At the r²SCAN + spin-orbit coupling level, valence-band holes in Mg₂WO₅ in Cmcm, #63 shows a Seebeck coefficient at 900 K and a carrier concentration of 1e+18 cm⁻³ of 762 μV/K, a Seebeck coefficient at 900 K and a carrier concentration of 1e+19 cm⁻³ of 563 μV/K, a Seebeck coefficient at 900 K and a carrier concentration of 1e+20 cm⁻³ of 367 μV/K and a Seebeck coefficient at 900 K and a carrier concentration of 1e+21 cm⁻³ of 183 μV/K.
According to HSE06, ordered LiHg₀.₅Zn₀.₅F₄ in C2/m, #12 has a largest absolute integrated magnetization in any Hg atomic sphere of 0.34 μ_B, a largest absolute integrated magnetization in any Zn atomic sphere of 0.26 μ_B and a largest absolute integrated magnetization in any F atomic sphere of 0.17 μ_B.
At the r2SCAN level, Ca₃Ir₂Ga₄ in C2/m, #12 shows a mean atoms-in-molecules (AIM) basin volume for Ca of 14.5 Å3, a mean atoms-in-molecules (AIM) basin volume for Ir of 31.3 Å3 and a mean atoms-in-molecules (AIM) basin volume for Ga of 20.4 Å3.
At the HISS level, CaInClBr₂ (100) in Cmcm, #63 (8.5 Å slab) shows a surface ionization potential of 6.37 eV.
At the r²SCAN+rVV10 level, Pt₂ZrSe₄ in I4₁/a, #88 shows an E_form of -0.82 eV per atom.
According to r2SCAN, Nb₂CAs MAX phase has a spectral width of the indefinite-permittivity range of 0.00 eV and an interband ε_2 averaged over 800–2500 nm of 31.
At the r²SCAN+rVV10 level, the AuSn₄ (010) [Ccce]/BiO₂ (11-1) [C2/c] interface (remark: this method failed a lab check: work of separation) shows a work per unit area to separate the interface into two free surfaces of 1.96 J/m².
According to LDA, PtAg₃ (100) in I4/mmm, #139 (8.1 Å slab) (remark: doubtful: it includes the strain energy of another functional's geometry) has a γ_surf of 1.53 J/m².
At the OFR2 level, Ta₂AuSi in P4/mmm, #123 shows an E_form of -0.16 eV per atom.
At the HISS level, CaY₂Zn₂ (100) in P4/mbm, #127 (12.3 Å slab) shows a theoretical energy band gap of 0.00 eV.
At the HSE06 level, Ga10Si2O19 in Cmc21 shows a theoretical minimum direct band gap of 4.19 eV and a theoretical band gap with SOC of 4.15 eV.
According to r2SCAN, huntite-type YSc₃(BO₃)₄ (01-12) (outermost layer a half layer of O, subsurface ScBO (out of YScB₂O₂), a half layer of O and O, from the bulk band edges) has a surface ionization potential of 6.95 eV.
At the r²SCAN with HSE06 band edges level, crystalline Nb₃Re/a-ZrO₂, with 4.5 interfacial O atoms per nm² (remark: a learned potential made the glass; doubtful) shows a hole barrier height of 3.962 eV.
At the r2SCAN level, Na₃BiSe₄ in I-42m, #121 (remark: doubtful) shows an ε(0) of 7.0.
According to HSE06 + spin-orbit coupling, Mg2PtSi in P63/mmc has an intrinsic carrier density at 300 K of 2.9e+21 per cm³, an intrinsic carrier density at 600 K of 2.9e+21 per cm³ and an intrinsic carrier density at 900 K of 3e+21 per cm³.
At the r2SCAN level, α-Zn₃V₂O₈ shows a Fröhlich coupling constant for electrons of 4.49, a large-polaron binding energy E_p (electrons) of 298.3 meV, a hole Fröhlich coupling constant α of 2.89, a large-polaron binding energy E_p (holes) of 187.0 meV and a ⟨ħω_LO⟩ of 62 meV.